1. HfVI6 (P-31m), u: 5.0, double counting: following, bands: pbesol, kelvin: 600: PBEsol+DMFT at 600 K with U = 5 eV, paramagnetic DMFT spectral gap in the paramagnetic state 1.52 eV, maximum single-axis long-lived local moment of the paramagnetic phase from DMFT 3.01 μB, largest instantaneous local magnetic moment along one axis from DMFT 3.14 μB
2. Hf2TiNi9 (R-3m), double counting: fixed, bands: pbesol, kelvin: 600: PBEsol+DMFT at 600 K with a fixed double counting, paramagnetic DMFT spectral gap in the paramagnetic state 0.0 eV, effective mass enhancement from dynamical mean-field theory 1.25, DMFT electronic specific heat coefficient per formula unit 12.3 mJ/(mol K²), maximum single-axis long-lived local moment of the paramagnetic phase from DMFT 0.05 μB, largest instantaneous local magnetic moment along one axis from DMFT 1.61 μB
3. Mn5Os3 (Cmmm): r2SCAN+DMFT at 600 K with a fixed double counting, paramagnetic DMFT spectral gap in the paramagnetic state 0.0 eV, largest instantaneous local magnetic moment along one axis from DMFT 2.54 μB, long-time local moment from DMFT 1.60 μB
4. Mn2PdB (Cmcm), double counting: fixed, bands: r2scan, kelvin: 600: r2SCAN+DMFT at 600 K with a fixed double counting, paramagnetic DMFT spectral gap in the paramagnetic state 0.0 eV, long-time local moment from DMFT 2.59 μB, largest instantaneous local magnetic moment along one axis from DMFT 3.07 μB
5. Mg9CoPd2Au6 (P-31m), double counting: fixed, bands: r2scan, kelvin: 600: r2SCAN+DMFT at 600 K with a fixed double counting, paramagnetic DMFT spectral gap in the paramagnetic state 0.0 eV, maximum single-axis long-lived local moment of the paramagnetic phase from DMFT 0.90 μB, largest instantaneous local magnetic moment along one axis from DMFT 1.40 μB
6. Ba6RuNb9O30 (Cmm2), double counting: following, bands: r2scan, kelvin: 600: r2SCAN+DMFT at 600 K, paramagnetic DMFT spectral gap in the paramagnetic state 0.0 eV, maximum single-axis long-lived local moment of the paramagnetic phase from DMFT 0.35 μB, largest instantaneous local magnetic moment along one axis from DMFT 1.34 μB
7. manganese(VI) oxide (Ama2), double counting: following, bands: pbesol, kelvin: 600: PBEsol+DMFT at 600 K, paramagnetic DMFT spectral gap in the paramagnetic state 0.0 eV, effective mass enhancement from dynamical mean-field theory 1.78, DMFT electronic specific heat coefficient per formula unit 7.9 mJ/(mol K²), maximum single-axis long-lived local moment of the paramagnetic phase from DMFT 0.51 μB, largest instantaneous local magnetic moment along one axis from DMFT 1.83 μB
8. La12Fe6Sb (Im-3), double counting: fixed, bands: pbesol, kelvin: 600: PBEsol+DMFT at 600 K with a fixed double counting, paramagnetic DMFT spectral gap in the paramagnetic state 0.0 eV, effective mass enhancement from dynamical mean-field theory 2.24, DMFT electronic specific heat coefficient per formula unit 236.2 mJ/(mol K²), maximum single-axis long-lived local moment of the paramagnetic phase from DMFT 1.19 μB, largest instantaneous local magnetic moment along one axis from DMFT 2.10 μB
9. Rh2FeIn (Fm-3m), double counting: fixed, bands: r2scan, kelvin: 600: r2SCAN+DMFT at 600 K with a fixed double counting, paramagnetic DMFT spectral gap in the paramagnetic state 0.0 eV, maximum single-axis long-lived local moment of the paramagnetic phase from DMFT 3.05 μB, largest instantaneous local magnetic moment along one axis from DMFT 3.17 μB
10. LaCo2Ga5 (Immm): r2SCAN+DMFT at 600 K with a fixed double counting, paramagnetic DMFT spectral gap in the paramagnetic state 0.0 eV, effective mass enhancement from dynamical mean-field theory 1.22, DMFT electronic specific heat coefficient per formula unit 11.6 mJ/(mol K²), largest instantaneous local magnetic moment along one axis from DMFT 1.37 μB, maximum single-axis long-lived local moment of the paramagnetic phase from DMFT 0.11 μB
11. Ti2NbPd (Fm-3m), double counting: fixed, bands: pbesol, kelvin: 600: PBEsol+DMFT at 600 K with a fixed double counting, paramagnetic DMFT spectral gap in the paramagnetic state 0.0 eV, effective mass enhancement from dynamical mean-field theory 1.14, DMFT electronic specific heat coefficient per formula unit 13.6 mJ/(mol K²), long-time local moment from DMFT 0.21 μB, instantaneous on-site magnetic moment m_inst (DMFT) 1.765 μB
12. VMnFeGa (F-43m), double counting: fixed, kelvin: 600: PBEsol+DMFT at 600 K with a fixed double counting, paramagnetic DMFT spectral gap in the paramagnetic state 0.0 eV, effective mass enhancement from dynamical mean-field theory 2.10, DMFT electronic specific heat coefficient per formula unit 31.2 mJ/(mol K²), maximum single-axis long-lived local moment of the paramagnetic phase from DMFT 1.30 μB, largest instantaneous local magnetic moment along one axis from DMFT 2.39 μB